Simulation summary

crystal & symmetry & functional & reflectance dip wavelength [nm] & reflectance at the dip [%] \\
\hline
Sc2Ni4Ga3 & Cmce & r2SCAN & 400 & 43 \\
LaY4Rh5 & P4/mmm & r2SCAN & 480 & 38 \\
SrRhBi2 & P4/nmm, tetragonal & r²SCAN+rVV10 & 720 & 57 \\
NbNiAl & I4mm, tetragonal & r2SCAN & 630 & 50 \\
Sc4MgRh2Pd & R-3m, rhombohedral & r2SCAN & 470 & 33 \\
La2C2S & C2/c, monoclinic & r2SCAN & 450 & 10 \\
Ti3Ir2Zn & P-3m1, trigonal & r2SCAN & 510 & 44 \\
BaCu2Sb2 & P4/nmm, tetragonal & r2SCAN & 670 & 32 \\